{"compound": "Cu₃Ag₄", "space_group": "I4/mmm", "method": "r2SCAN", "convex hull distance ΔE_hull [meV per atom]": 82, "cohesive energy [eV/atom]": 3.23, "DOS at the Fermi level [per eV per atom]": 0.27, "unenhanced Sommerfeld coefficient γ [mJ/(mol K²)]": 4.48, "crystal density [g/cm3]": 9.97}
{"compound": "Cu₂InSn", "space_group": "Pmm2", "method": "r2SCAN", "convex hull distance ΔE_hull [meV per atom]": 64, "cohesive energy [eV/atom]": 3.33, "DOS at the Fermi level [per eV per atom]": 0.38, "unenhanced Sommerfeld coefficient γ [mJ/(mol K²)]": 3.60, "crystal density [g/cm3]": 8.03, "energy of formation including the spin-orbit interaction [eV/atom]": 0.033}
{"compound": "ScCu₂O₄", "space_group": "I4₁/a", "system": "on the lattice of GdCu2O4", "method": "PBEsol+DMFT", "Sommerfeld constant [mJ/(mol K²)]": 20.370}
{"compound": "ErNiSi₃", "space_group": "Cmmm", "method": "r2SCAN, harmonic", "r2SCAN phonon entropy Sph(298 K) [J/(mol K)]": 128.5, "highest optical phonon frequency at the Gamma point calculated with r2SCAN without LO/TO splitting [cm-1]": 483, "r2SCAN most negative phonon frequency (0 if no imaginary modes) [cm-1]": 0, "min. optical phonon freq. at Γ (DFT-r2SCAN, neg. if imag.) [cm-1]": 80, "average phonon frequency (r2SCAN) [cm-1]": 247, "zero-point energy (ZPE) calculated with r2SCAN [meV per atom]": 45.9}
{"compound": "LaTi₄Pd₂", "space_group": "Cmmm", "method": "a learned potential, harmonic, at constant volume, without any electrons' part, on a structure that the potential relaxed and DFT didn't", "constant-volume heat capacity CV at 298 K (MLIP, harmonic approximation) [J/(mol K)]": 163.8}
{"compound": "Cu4AuGa", "space_group": "Pmmn", "method": "r2SCAN", "convex hull distance ΔE_hull [meV per atom]": 14, "cohesive energy [eV/atom]": 3.72, "DOS at the Fermi level [per eV per atom]": 0.29, "unenhanced Sommerfeld coefficient γ [mJ/(mol K²)]": 4.08, "crystal density [g/cm3]": 11.07, "energy of formation including the spin-orbit interaction [eV/atom]": -0.083}
{"compound": "La₄Ir₂Pd", "space_group": "C2/m", "method": "r2SCAN", "convex hull distance ΔE_hull [meV per atom]": 20, "cohesive energy [eV/atom]": 5.63, "DOS at the Fermi level [per eV per atom]": 0.81, "unenhanced Sommerfeld coefficient γ [mJ/(mol K²)]": 13.44, "crystal density [g/cm3]": 8.42, "energy of formation including the spin-orbit interaction [eV/atom]": -0.734}
{"compound": "MnOsSi₂", "space_group": "P2₁", "system": "at 3 GPa", "method": "PBEsol+DMFT", "Sommerfeld constant [mJ/(mol K²)]": 11.800}
{"compound": "LaZnIn5", "space_group": "P4/mmm", "method": "r2SCAN", "convex hull distance ΔE_hull [meV per atom]": 37, "cohesive energy [eV/atom]": 2.81, "DOS at the Fermi level [per eV per atom]": 0.37, "unenhanced Sommerfeld coefficient γ [mJ/(mol K²)]": 6.09, "crystal density [g/cm3]": 7.19}
{"compound": "co-substituted AuSn₂ (Ag on 1/8 Au sites, Pb on 8/16 Sn sites)", "method": "r2SCAN", "relative formation volume [%]": 3.71, "formation enthalpy ΔHf [eV/atom]": -0.0777, "signed distance to the convex hull of competing phases (negative if stable) [eV/atom]": 0.040}
{"compound": "co-substituted AuSn₂ (Pt on 4/8 Au sites, Zn on 3/16 Sn sites)", "method": "r2SCAN", "remark": "it fails the test of stability", "relative formation volume [%]": 2.09, "formation enthalpy ΔHf [eV/atom]": -0.2912, "signed distance to the convex hull of competing phases (negative if stable) [eV/atom]": 0.0597}
{"compound": "HI₂", "space_group": "C2/m", "method": "r2SCAN+rVV10", "cohesive energy [eV/atom]": 1.67, "DOS at the Fermi level [per eV per atom]": 0.17, "unenhanced Sommerfeld coefficient γ [mJ/(mol K²)]": 1.17, "crystal density [g/cm3]": 3.85, "energy of formation including the spin-orbit interaction [eV/atom]": 0.077}
{"compound": "MoPtGa", "space_group": "Cmmm", "system": "-1% uniaxial strain along [100]", "method": "PBEsol+DMFT", "Sommerfeld constant [mJ/(mol K²)]": 3.903}
{"compound": "FePb", "space_group": "P6/mmm", "method": "PBEsol+DMFT", "Sommerfeld constant [mJ/(mol K²)]": 89.54}
{"compound": "HgBeSe₂", "space_group": "Pna2₁", "method": "PET-MAD, harmonic, on a structure that the potential relaxed and DFT didn't", "first phononic band gap edge ratio from a machine-learned interatomic potential (upper/lower, 1 when there is no gap)": 1.19, "zero-point energy from a machine-learned potential [meV per atom]": 38.4, "vibrational entropy at 298 K from a machine-learning potential [J/(mol K)]": 141.2}
{"compound": "Ba2YPtO6", "space_group": "Fm-3m", "method": "r2SCAN", "convex hull distance ΔE_hull [meV per atom]": 0.0, "cohesive energy [eV/atom]": 5.60, "DOS at the Fermi level [per eV per atom]": 0.46, "unenhanced Sommerfeld coefficient γ [mJ/(mol K²)]": 10.8, "crystal density [g/cm3]": 7.43, "energy of formation including the spin-orbit interaction [eV/atom]": -2.527}
{"compound": "Ca2Au4ZnAl3", "space_group": "P-4m2", "method": "r2SCAN", "convex hull distance ΔE_hull [meV per atom]": 11, "cohesive energy [eV/atom]": 3.66, "DOS at the Fermi level [per eV per atom]": 0.46, "unenhanced Sommerfeld coefficient γ [mJ/(mol K²)]": 10.8, "crystal density [g/cm3]": 8.35, "energy of formation including the spin-orbit interaction [eV/atom]": -0.672}
{"compound": "HfNb2WP4", "space_group": "Pmm2", "method": "PBEsol+DMFT", "Sommerfeld constant [mJ/(mol K²)]": 7.760}
{"compound": "Sr₂ZnGe₂O₇ melilite", "method": "r2SCAN, harmonic, at constant volume", "constant-volume heat capacity at 298 K (r2SCAN, harmonic approximation) [J/(mol K)]": 232}
{"compound": "Rb₂Ni(H₂P₂O₇)₂·2H₂O", "space_group": "P1̄", "method": "r2SCAN+U", "entropy of lattice vibrations at 50 K [J/(mol K)]": 62, "entropy of lattice vibrations at 100 K [J/(mol K)]": 164, "entropy of lattice vibrations at 200 K [J/(mol K)]": 347, "entropy of lattice vibrations at 298 K [J/(mol K)]": 496, "entropy of lattice vibrations at 600 K [J/(mol K)]": 852, "entropy of lattice vibrations at 1000 K [J/(mol K)]": 1175}
{"compound": "AgTaI₆", "space_group": "R3̄", "system": "element: Ag", "method": "r2SCAN+rVV10, harmonic, at constant volume", "constant-volume heat capacity at 298 K (r2SCAN, harmonic approximation) [J/(mol K)]": 196.0}
{"compound": "Mg₆PtAg₃", "space_group": "P2₁/m", "method": "r2SCAN", "convex hull distance ΔE_hull [meV per atom]": 47, "cohesive energy [eV/atom]": 2.78, "DOS at the Fermi level [per eV per atom]": 0.27, "unenhanced Sommerfeld coefficient γ [mJ/(mol K²)]": 6.5, "crystal density [g/cm3]": 6.12, "energy of formation including the spin-orbit interaction [eV/atom]": -0.319}
{"compound": "Ir₅Co₇", "space_group": "P3m1", "method": "PBEsol+DMFT", "remark": "not the ground state", "Sommerfeld constant [mJ/(mol K²)]": 138.7}
{"compound": "Ca2N", "space_group": "Fd-3m", "method": "r2SCAN", "convex hull distance ΔE_hull [meV per atom]": 17, "cohesive energy [eV/atom]": 3.87, "DOS at the Fermi level [per eV per atom]": 0.06, "unenhanced Sommerfeld coefficient γ [mJ/(mol K²)]": 0.42, "crystal density [g/cm3]": 2.26}